First-principles data

At the r2SCAN level, Rh₂HfGa intermetallic (I4/mmm, no. 139) shows a gallium electric field gradient (Vzz) of -0.25 ×10²¹ V/m², an EFG asymmetry (Ga) of 0.00, an absolute value of the nuclear quadrupole coupling constant of gallium of 1.03 MHz and a highest Ga NQR frequency of 0.513 MHz.